DFT results

DFT (PBE) run on marcasite-type FeP2 (Pnnm) finished: unit cell volume = 76.13 Å³, number of atoms in the cell = 6, volume per atom = 12.69 Å³
r²SCAN+rVV10 run on HgPbZn3S3Te2 (Cm) finished: unit cell volume = 518.1 Å³, number of atoms in the cell = 20
DFT (r2SCAN) run on L12 AlFe3 finished: unit cell volume = 48.20 Å³, number of formula units Z = 1
PET-OMAD-S (machine-learned potential) run on Mo3Ti2Si4 (P21/c, #14) finished: unit cell volume (Z = 2) = 260.7 Å³